Calculated properties

We ran r²SCAN on Pt2Ga3Ge (space group Pn-3m) and found that its unit cell volume is 211.0 Å³ and its number of atoms in the cell is 12. We ran B1WC on cubic InLiRb<sub>2</sub>F<sub>6</sub> (space group #225) and found that its unit cell volume (40 atoms) is 583.2 Å³ and its volume per atom is 14.58 Å³. We ran r²SCAN on monoclinic Fe<sub>2</sub>Ca<sub>2</sub>O<sub>4</sub>BrCl (space group #8) and found that its unit cell volume (20 atoms) is 337.4 Å³. When monoclinic chromium orthovanadate (space group #13) is calculated with r2SCAN+U, the unit cell volume (12 atoms) is 115.3 Å³. When Ge2C (space group I41/amd) is calculated with PET-OMAD-S (machine-learned potential), the unit cell volume is 181.5 Å³ and the number of formula units Z is 4. When CsKCoH3 (space group P-1) is calculated with r²SCAN, the unit cell volume is 1314 Å³ and the number of atoms in the cell is 48. When monoclinic Hg<sub>3</sub>Cd<sub>2</sub>S<sub>2</sub>Te<sub>3</sub> (space group #8) is calculated with GGA-PBEsol, the unit cell volume (20 atoms) is 610.6 Å³. When orthorhombic Co<sub>7</sub>Fe (space group #47) is calculated with EAM (force field), the unit cell volume (8 atoms) is 89.51 Å³. When β-magnesium sulphate is calculated with r2SCAN+rVV10, the unit cell volume is 268.6 Å³ and the number of formula units Z is 4. When rhombohedral Hf<sub>3</sub>CO<sub>4</sub> (space group #166) is calculated with r²SCAN, the unit cell volume (hexagonal axes) is 272.4 Å³ and the number of formula units Z is 3. We ran rev-vdW-DF2 on rhombohedral Sc<sub>4</sub>SeS<sub>2</sub> (space group #166) and found that its unit cell volume (hexagonal axes) is 409.8 Å³ and its number of formula units Z is 3. When rhombohedral AuLuSSe (space group #166) is calculated with r2SCAN+D4, the unit cell volume (hexagonal axes) is 533.9 Å³ and the number of formula units Z is 6. We ran r²SCAN on orthorhombic PdNiY<sub>2</sub>As<sub>2</sub> (space group #26) and found that its unit cell volume (12 atoms) is 229.5 Å³. When tetragonal InCd<sub>2</sub>CuS<sub>4</sub> (space group #121) is calculated with r2SCAN+rVV10, the unit cell volume is 366.6 Å³ and the number of formula units Z is 2. We ran GGA-PBE on cubic magnesia (space group #225) and found that its unit cell volume is 76.60 Å³ and its number of formula units Z is 4. When α-diplatinum silicide is calculated with GGA-PBEsol, the unit cell volume is 91.74 Å³ and the number of atoms in the cell is 6. When SrScO2 (space group P4/mmm) is calculated with r²SCAN, the unit cell volume (Z = 1) is 61.12 Å³. We ran WC on tetragonal YScN<sub>2</sub> (space group #123) and found that its unit cell volume is 51.69 Å³ and its number of formula units Z is 1. We ran MACE-MPA-0+D3(BJ) (machine-learned potential) on monoclinic InSc<sub>2</sub>Y<sub>3</sub>N<sub>6</sub> (space group #10) and found that its unit cell volume (Z = 1) is 158.0 Å³. When hexagonal gallium monosulfide is calculated with PBE+D4, the unit cell volume is 169.2 Å³ and the number of atoms in the cell is 8. When tetragonal Al<sub>2</sub>Zn<sub>2</sub>Ca (space group #129) is calculated with r²SCAN, the unit cell volume (10 atoms) is 192.2 Å³. When copper(II) molybdate-III (space group #2) is calculated with HSE (remark: not the ground state), the unit cell volume (12 atoms) is 137.6 Å³. We ran r2SCAN+SOC on cubic CuRu<sub>2</sub>W (space group #225) and found that its unit cell volume is 219.9 Å³ and its number of atoms in the cell is 16. We ran PET-OMat-S (machine-learned potential) on rhombohedral FeZr<sub>3</sub>Se<sub>6</sub> (space group #148) and found that its unit cell volume (hexagonal axes, Z = 3) is 680.9 Å³. We ran r²SCAN on monoclinic CdCuAgSiSe<sub>4</sub> (space group #7) and found that its unit cell volume (Z = 2) is 382.9 Å³. We ran PET-MAD-S 1.6 (machine-learned potential) on YPdTl (space group P-62m) and found that its unit cell volume (9 atoms) is 200.1 Å³ and its volume per atom is 22.23 Å³. We ran r2SCAN+D3(BJ) on monoclinic ScAs<sub>3</sub>Se<sub>4</sub>Te<sub>2</sub> (space group #8) and found that its unit cell volume is 521.8 Å³ and its number of formula units Z is 2. We ran GGA-PBEsol on Re2CoAl3 (space group P4/mmm) and found that its unit cell volume (Z = 1) is 78.86 Å³ and its volume per atom is 13.14 Å³. When MnCoSi4 (space group Cmce) is calculated with r²SCAN, the unit cell volume (48 atoms) is 596.2 Å³. We ran MS-PBEl on BaSr2CaTe4 (space group P2/m) and found that its unit cell volume (8 atoms) is 313.2 Å³. We ran MACE-MPA-0 (machine-learned potential) on tetragonal tantalum(IV) oxide (space group #141) and found that its unit cell volume is 148.2 Å³ and its number of formula units Z is 4. When monoclinic GaAl<sub>2</sub>Se<sub>2</sub>S (space group #8) is calculated with PET-OMat-S+D3(BJ) (machine-learned potential), the unit cell volume is 563.5 Å³, the number of atoms in the cell is 24 and the volume per atom is 23.48 Å³.